{"compound": "monoclinic La2Zr2O7", "space_group": "C2/m", "system": "Mn atom occupying a Zr lattice site, at the chemical potential limit most favorable to the defect", "method": "r2SCAN with HSE06 band edges", "formation energy E_f of the defect with charge -1 for a Fermi level at the top of the valence band [eV]": 4.36, "formation energy E_f of the defect with charge -2 for a Fermi level at the top of the valence band [eV]": 8.03, "formation energy E_f of the defect with charge -3 for a Fermi level at the top of the valence band [eV]": 14.29}
{"compound": "triclinic Rb3Pr3P4S16", "space_group": "P-1", "system": "Pr vacancy, 2i site, fractional coordinates 0.25, 0.47, 1.0, growth regime where this defect forms most readily", "method": "r2SCAN+rVV10 with HSE06 band edges", "remark": "further charges may be stable", "formation energy E_f of the defect with charge +3 for a Fermi level at the top of the valence band [eV]": 0.13, "formation energy E_f of the defect with charge +1 for a Fermi level at the top of the valence band [eV]": 0.64, "formation energy E_f of the defect with charge 0 for a Fermi level at the top of the valence band [eV]": 1.97, "formation energy E_f of the defect with charge -1 for a Fermi level at the top of the valence band [eV]": 2.74, "formation energy E_f of the defect with charge -2 for a Fermi level at the top of the valence band [eV]": 4.52, "formation energy E_f of the defect with charge -3 for a Fermi level at the top of the valence band [eV]": 6.43}
{"compound": "clinobarylite (BaBe2Si2O7)", "system": "Be vacancy, at the chemical potential limit most favorable to the defect", "method": "r2SCAN with HSE06 band edges", "remark": "further charges may be stable", "formation energy E_f of the defect with charge +3 for a Fermi level at the top of the valence band [eV]": 1.69, "formation energy E_f of the defect with charge +2 for a Fermi level at the top of the valence band [eV]": 2.10, "formation energy E_f of the defect with charge +1 for a Fermi level at the top of the valence band [eV]": 3.21, "formation energy E_f of the defect with charge 0 for a Fermi level at the top of the valence band [eV]": 4.22, "formation energy E_f of the defect with charge -1 for a Fermi level at the top of the valence band [eV]": 6.34, "formation energy E_f of the defect with charge -2 for a Fermi level at the top of the valence band [eV]": 8.59}
{"compound": "monoclinic Sc2S3", "space_group": "C2/m", "system": "O atom occupying a S lattice site, 4i site, fractional coordinates 0.26, 0, 0.76, growth regime where this defect forms most readily", "method": "r2SCAN with HSE06 band edges", "formation energy E_f of the defect with charge +2 for a Fermi level at the top of the valence band [eV]": 1.78, "formation energy E_f of the defect with charge 0 for a Fermi level at the top of the valence band [eV]": 0.79}
{"compound": "monoclinic KSi2P3", "space_group": "C2/c", "system": "O atom occupying a P lattice site, 8f site at (0.17, 0.06, 0.94), most favorable growth conditions for the defect", "method": "r2SCAN with HSE06 band edges", "formation energy E_f of the defect with charge +1 for a Fermi level at the top of the valence band [eV]": 0.34, "formation energy E_f of the defect with charge 0 for a Fermi level at the top of the valence band [eV]": 1.98, "formation energy E_f of the defect with charge -1 for a Fermi level at the top of the valence band [eV]": 4.13}
{"compound": "monoclinic As2Se3", "space_group": "C2/m", "system": "F atom occupying a Se lattice site, 4i site, fractional coordinates 0.27, 0, 0.33, growth regime where this defect forms most readily", "method": "r2SCAN+rVV10 with HSE06 band edges", "formation energy E_f of the defect with charge +1 for a Fermi level at the top of the valence band [eV]": 0.20, "formation energy E_f of the defect with charge 0 for a Fermi level at the top of the valence band [eV]": 1.20, "formation energy E_f of the defect with charge -1 for a Fermi level at the top of the valence band [eV]": 1.46}
{"compound": "CaSc2O4", "space_group": "Fd-3m", "system": "Sc vacancy, in the growth that favours it most", "method": "r2SCAN with HSE06 band edges", "formation energy E_f of the defect with charge +3 for a Fermi level at the top of the valence band [eV]": 4.17, "formation energy E_f of the defect with charge +1 for a Fermi level at the top of the valence band [eV]": 4.98, "formation energy E_f of the defect with charge 0 for a Fermi level at the top of the valence band [eV]": 6.25, "formation energy E_f of the defect with charge -1 for a Fermi level at the top of the valence band [eV]": 7.50, "formation energy E_f of the defect with charge -2 for a Fermi level at the top of the valence band [eV]": 8.51, "formation energy E_f of the defect with charge -3 for a Fermi level at the top of the valence band [eV]": 10.41}
{"compound": "monoclinic Ti2RhIrAs2", "space_group": "Pm", "system": "Rh vacancy, 1a site (0.19, 0, 0.56), most favorable growth conditions for the defect", "method": "r2SCAN with HSE06 band edges", "formation energy E_f of the defect with charge +1 for a Fermi level at the top of the valence band [eV]": 0.72}
{"compound": "monoclinic Rb3Ac2BiS6", "space_group": "C2/m", "system": "Ac vacancy, at the chemical potential limit most favorable to the defect", "method": "r2SCAN+rVV10 with HSE06 band edges", "remark": "further charges may be stable", "formation energy E_f of the defect with charge +3 for a Fermi level at the top of the valence band [eV]": -0.22, "formation energy E_f of the defect with charge +2 for a Fermi level at the top of the valence band [eV]": 0.87, "formation energy E_f of the defect with charge +1 for a Fermi level at the top of the valence band [eV]": 1.43, "formation energy E_f of the defect with charge -1 for a Fermi level at the top of the valence band [eV]": 4.18, "formation energy E_f of the defect with charge -3 for a Fermi level at the top of the valence band [eV]": 6.54}
{"compound": "orthorhombic BaGa2Se4", "space_group": "Cccm", "system": "interstitial Ga, at the chemical potential limit most favorable to the defect", "method": "r2SCAN+rVV10 with HSE06 band edges", "remark": "further charges may be stable", "formation energy E_f of the defect with charge +3 for a Fermi level at the top of the valence band [eV]": -0.70, "formation energy E_f of the defect with charge +2 for a Fermi level at the top of the valence band [eV]": -0.84, "formation energy E_f of the defect with charge +1 for a Fermi level at the top of the valence band [eV]": -0.87, "formation energy E_f of the defect with charge 0 for a Fermi level at the top of the valence band [eV]": 1.88}
{"compound": "anti-Ruddlesden-Popper Ca4Sb2O", "space_group": "I4/mmm", "system": "O vacancy, in the growth that favours it most", "method": "r2SCAN+rVV10 with HSE06 band edges", "remark": "further charges may be stable", "formation energy E_f of the defect with charge +2 for a Fermi level at the top of the valence band [eV]": -0.68, "formation energy E_f of the defect with charge +1 for a Fermi level at the top of the valence band [eV]": -0.88, "formation energy E_f of the defect with charge 0 for a Fermi level at the top of the valence band [eV]": 0.12}
{"compound": "AgCd2AlS4", "space_group": "I-42m", "system": "Ag vacancy, in the growth that favours it most", "method": "r2SCAN with HSE06 band edges", "remark": "further charges may be stable", "formation energy E_f of the defect with charge +1 for a Fermi level at the top of the valence band [eV]": 1.34, "formation energy E_f of the defect with charge 0 for a Fermi level at the top of the valence band [eV]": 1.42, "formation energy E_f of the defect with charge -1 for a Fermi level at the top of the valence band [eV]": 1.65}
{"compound": "tetragonal Mg2SnSiP4", "space_group": "I-4", "system": "Sn antisite on the Mg site, 2a site (0, 0, 0), most favorable growth conditions for the defect", "method": "r2SCAN with HSE06 band edges", "formation energy E_f of the defect with charge +2 for a Fermi level at the top of the valence band [eV]": -1.61, "formation energy E_f of the defect with charge 0 for a Fermi level at the top of the valence band [eV]": 1.75}
{"compound": "orthorhombic BaTeS3", "space_group": "Pnma", "system": "H interstitial defect, at the chemical potential limit most favorable to the defect", "method": "r2SCAN+rVV10 with HSE06 band edges", "formation energy E_f of the defect with charge +1 for a Fermi level at the top of the valence band [eV]": -0.07, "formation energy E_f of the defect with charge 0 for a Fermi level at the top of the valence band [eV]": 1.62, "formation energy E_f of the defect with charge -1 for a Fermi level at the top of the valence band [eV]": 3.09}
{"compound": "tetragonal In2TeSe4", "space_group": "I4/m", "system": "N atom occupying a Se lattice site, at the chemical potential limit most favorable to the defect", "method": "r2SCAN+rVV10 with HSE06 band edges", "formation energy E_f of the defect with charge +1 for a Fermi level at the top of the valence band [eV]": 3.33, "formation energy E_f of the defect with charge 0 for a Fermi level at the top of the valence band [eV]": 3.57, "formation energy E_f of the defect with charge -1 for a Fermi level at the top of the valence band [eV]": 4.37}
{"compound": "tetragonal La2Cu2O2TeS", "space_group": "P4mm", "system": "N atom occupying a S lattice site, at the chemical potential limit most favorable to the defect", "method": "r2SCAN with HSE06 band edges", "remark": "further charges may be stable", "formation energy E_f of the defect with charge 0 for a Fermi level at the top of the valence band [eV]": 3.81, "formation energy E_f of the defect with charge -1 for a Fermi level at the top of the valence band [eV]": 4.23}